DFT results

Calculations on Ga3In2P3Te3 (Pmm2, No. 25) with PBEsol yield a unit cell volume of 288.1 Å³ and a number of formula units Z of 1.
Calculations on Mg11O48RuW12 (P2, No. 3) with r2SCANh yield a unit-cell volume of 781.2 Å³ and a number of atoms in the cell of 72.
With PET-OMAD-S (machine-learned potential), we obtain for Al4AsPSb2 (Amm2, No. 38) a volume of the conventional unit cell (16 atoms) of 402.4 Å³.
With PET-OMat-S (machine-learned potential), we obtain for CoFe7N2 (P4/mmm, No. 123) a unit cell volume (10 atoms) of 108.4 Å³.
Calculations on GaSe (P-6m2) with r2SCAN+rVV10 yield a unit-cell volume of 196.2 Å³ and a number of formula units Z of 4.
Calculations on ReSSe (P6_3mc, No. 186) with optB88-vdW yield a volume of the unit cell (Z = 2) of 116.0 Å³.
Calculations on Al8CoCu3Ru4 (Amm2, No. 38) with PBEsol yield a cell volume (Z = 2) of 412.1 Å³.
Calculations on Cu3Se5W (C2, No. 5) with r2SCAN+rVV10 yield a conventional cell volume of 849.2 Å³ and a number of atoms in the cell of 36.
Calculations on Au2Co3Mn2NNi (Fmm2, No. 42) with r2SCAN yield a unit cell volume of 443.1 Å³ and a number of formula units Z of 4.
Calculations on OSc2 (I4_1/amd, No. 141) with r2SCAN yield a cell volume V of 186.1 Å³, a number of formula units Z of 4 and a volume per atom of 15.51 Å³.
Calculations on PbSeSr4Te4 (R3m, No. 160) with HSE06+D3 yield a volume of the unit cell (hexagonal axes) of 1007 Å³ and a number of atoms in the cell of 30.
Calculations on Ag4O3 (I41/amd) with r2SCAN yield a unit cell volume of 452.0 Å³ and a number of atoms in the cell of 28.